First-principles data

At the GGA-PBEsol level, Pd₃V [P4/mmm, No. 123] shows a unit cell volume (4 atoms) of 56.28 Å³ and a volume per atom of 14.07 Å³.
According to r²SCAN, Cu3Au-type ZnPt₃ has a unit cell volume (4 atoms) of 59.08 Å³.